Calculated properties

- ordered EuZnSi<sub>0.5</sub>Ge<sub>0.5</sub> in P-6m2, 1 + 1 superlattice: MACE-MPA-0 (machine-learned potential) Debye temperature from elastic constants 264.2 K
- ordered Al<sub>0.6</sub>Ga<sub>0.4</sub>P<sub>0.2</sub>As<sub>0.8</sub> in Imm2: GFN1-xTB (tight binding) Debye temperature from elastic constants 323.1 K
- In4BiSb2Se in I-42m: SevenNet-0 (machine-learned potential) Debye temperature from elastic constants 124.8 K